Computed values

Calculations on beta-PbO (Pbcm) (uniaxially strained by +2% along [010]) with LDA yield an onset energy of strong light absorption (abs. coeff. 10/μm) of 2.559 eV, a 589 nm reflectivity of 27.52 %, a n at 589 nm of 3.207, an extinction coefficient at 589 nm of 0.012, a n at 193 nm of 1.725 and an extinction coefficient at 193 nm of 1.689. As measured, unstrained PbO (massicot, Pbcm) has a refractive index of 2.61 (at 589 nm).

With GAM, we obtain for orthorhombic CsMg3ZnPAs2 (Pmm2, #25) (-1.5% biaxial strain in the (010) plane, other dimensions held) an onset energy of strong light absorption (abs. coeff. 10/μm) of 2.315 eV, a 589 nm reflectivity of 31.95 %, a n at 589 nm of 3.574, an extinction coefficient at 589 nm of 0.291, a n at 193 nm of 1.047 and an extinction coefficient at 193 nm of 1.921.

Calculations on orthorhombic Ni$_3$Ti$_3$GeSi$_2$ (Imm2) with r2SCAN yield an onset energy of strong light absorption (abs. coeff. 10/μm) of 1.594 eV, a 589 nm reflectivity of 53.92 %, a n at 589 nm of 5.167, an extinction coefficient at 589 nm of 2.611, a n at 193 nm of 1.643 and an extinction coefficient at 193 nm of 2.315.

Calculations on hexagonal AgNaF$_2$ (P6$_3$/mmc) with r2SCANh yield an onset energy of strong light absorption (abs. coeff. 10/μm) of 5.601 eV, a 589 nm reflectivity of 5.211 %, a n at 589 nm of 1.592, an extinction coefficient at 589 nm of 0.000, a n at 193 nm of 1.842 and an extinction coefficient at 193 nm of 0.420.

Calculations on monoclinic SnCu$_2$BeS$_4$ (C2) with r2SCAN yield an onset energy of strong light absorption (abs. coeff. 10/μm) of 1.682 eV, a 589 nm reflectivity of 25.81 %, a n at 589 nm of 2.626, an extinction coefficient at 589 nm of 1.006, a n at 193 nm of 2.404 and an extinction coefficient at 193 nm of 1.220.

Calculations on InS (Pnnm) (+3.38% shear strain between [010] and [100]) with r2SCANh yield an onset energy of strong light absorption (abs. coeff. 10/μm) of 2.794 eV, a 589 nm reflectivity of 24.93 %, a n at 589 nm of 2.994, an extinction coefficient at 589 nm of 0.000, a n at 193 nm of 2.018 and an extinction coefficient at 193 nm of 2.041.

With r2SCAN+rVV10, we obtain for monoclinic GaBr$_2$ (C2/m) (pressure: 3 GPa) an onset energy of strong light absorption (abs. coeff. 10/μm) of 3.361 eV, a 589 nm reflectivity of 15.69 %, a n at 589 nm of 2.312, an extinction coefficient at 589 nm of 0.000, a n at 193 nm of 2.155 and an extinction coefficient at 193 nm of 1.027.

Calculations on rhombohedral LaAlO3 (R-3c) (+4.5% shear strain between [0001] and [11-20]) with r2SCAN yield an onset energy of strong light absorption (abs. coeff. 10/μm) of 5.376 eV, a 589 nm reflectivity of 12.79 %, a n at 589 nm of 2.113, an extinction coefficient at 589 nm of 0.000, a n at 193 nm of 2.459 and an extinction coefficient at 193 nm of 0.885. Experimentally, unstrained LaAlO3 (R-3c) has a refractive index of 2 (single crystal, at 611 nm).

Calculations on rhombohedral AlSCl (R3m) (uniaxially strained by +1.6% along [11$\bar{2}$0]) with rev-vdW-DF2 yield an onset energy of strong light absorption (abs. coeff. 10/μm) of 4.716 eV, a 589 nm reflectivity of 13.53 %, a n at 589 nm of 2.164, an extinction coefficient at 589 nm of 0.000, a n at 193 nm of 2.182 and an extinction coefficient at 193 nm of 1.587.

With GW (G0W0@r2SCAN), we obtain for tetragonal Ge$_2$SiN$_4$ (I$\bar{4}$2d) (uniaxially strained by -1% along [001]) an onset energy of strong light absorption (abs. coeff. 10/μm) of 6.101 eV, a 589 nm reflectivity of 12.81 %, a n at 589 nm of 2.115, an extinction coefficient at 589 nm of 0.000, a n at 193 nm of 2.574 and an extinction coefficient at 193 nm of 0.200.

Calculations on CuCN (P6mm) (on the lattice of AuCN) with r2SCAN+D3(BJ) yield an onset energy of strong light absorption (abs. coeff. 10/μm) of 2.322 eV, a 589 nm reflectivity of 20.63 %, a n at 589 nm of 2.612, an extinction coefficient at 589 nm of 0.342, a n at 193 nm of 2.151 and an extinction coefficient at 193 nm of 0.772. As measured, unstrained CuCN (orthorhombic, C2221) has a refractive index of 2.07 (at 589 nm, greatest principal value).

With evGW@r2SCAN, we obtain for orthorhombic SnLi$_8$GeO$_8$ (Amm2) (shear strain of +3% between the [010] and [001] directions) an onset energy of strong light absorption (abs. coeff. 10/μm) of 7.116 eV, a 589 nm reflectivity of 5.463 %, a n at 589 nm of 1.610, an extinction coefficient at 589 nm of 0.000, a n at 193 nm of 1.829 and an extinction coefficient at 193 nm of 0.000.

Calculations on Na2SnCl4I2 (I4/mmm) with evGW0@r2SCAN yield an onset energy of strong light absorption (abs. coeff. 10/μm) of 5.312 eV, a 589 nm reflectivity of 7.679 %, a n at 589 nm of 1.767, an extinction coefficient at 589 nm of 0.000, a n at 193 nm of 1.901 and an extinction coefficient at 193 nm of 0.088.

Calculations on cubic AlIrZrBe (F$\bar{4}$3m) with HSE06 yield an onset energy of strong light absorption (abs. coeff. 10/μm) of 1.765 eV, a 589 nm reflectivity of 53.65 %, a n at 589 nm of 5.594, an extinction coefficient at 589 nm of 2.189, a n at 193 nm of 1.618 and an extinction coefficient at 193 nm of 2.653.